First-principles data

| Crystal | Symmetry | Case | Method | Result |
|---|---|---|---|---|
| orthorhombic LaRhGa4 | Pmma | - | DFT (r2SCAN) | field gradient Vzz (La) 4.71 ×10²¹ V/m²; field gradient's asymmetry (La) 0.89; quadrupole coupling size (La) 23.4 MHz; highest NQR line (La) 4.60 MHz; field gradient Vzz (Rh) -2.71 ×10²¹ V/m²; field gradient's asymmetry (Rh) 0.23 |
| trigonal Ba10(PO4)6S | P-3 | negative charge carriers (e⁻) | r2SCAN with spin–orbit coupling | Seebeck coefficient at 900 K (doping 1e+18 per cm³) -664 μV/K; Seebeck coefficient at 900 K (doping 1e+19 per cm³) -465 μV/K; Seebeck coefficient at 900 K (doping 1e+20 per cm³) -268 μV/K; Seebeck coefficient at 900 K (doping 1e+21 per cm³) -61 μV/K |
| hexagonal Y4InSnN2 | P-6m2 | - | DFT (r2SCAN) | reflectance (450 nm) 45 %; reflectance (550 nm) 51 %; reflectance (633 nm) 52 %; reflectance (650 nm) 53 % |
| monoclinic TiP4O12 | C2/c | - | DFT (r2SCAN) | gap slope with pressure 51.1 meV/GPa; computed gap slope with log volume -1.34 eV; computed least direct gap slope with log volume -1.50 eV; hydrostatic bulk modulus 26.3 GPa |